* a-ZnO-In₂O₃ (molar ratio 78:22): r2SCAN+rVV10 (remark: a learned potential made the glass) density 6.134 g/cm³, modulus of elasticity in tension 96.262 GPa, mean cation coordination number 4.619, mean bond distance 2.054 Å, formation energy -1.625 eV atom⁻¹
* ZrVO₄ (zirconium vanadium oxide) (P2₁/c, #14): r2SCAN+U energy above the ground-state hull 92 meV per atom, density 5.05 g/cm³
* intermetallic LaY₃ (R-3m, #166): DFT-r2SCAN La 5d electron count per atom (filled states) 2.5, mean energy of the filled lanthanum 5d states measured from the Fermi level -1.07 eV, La 4f electron count per atom (filled states) 0.1, mean energy of the filled lanthanum 4f states measured from the Fermi level -0.59 eV, Y 4d electron count per atom (filled states) 1.9, mean energy of the filled yttrium 4d states measured from the Fermi level -0.93 eV
* intermetallic Hf₄Fe (100) surface (I4/m, #87), 11.5 Å thick film: HISS electron work function 3.65 eV